Mn4CoZnN2 (P-6m2) / r2SCAN / maximum spin moment within an atomic sphere 3.02 μ_B
Y<sub>6</sub>PSe<sub>3</sub>S<sub>2</sub> (C2/m), (010) surface, 17.7 Å film / PBEsol / specific surface energy 1.07 J/m2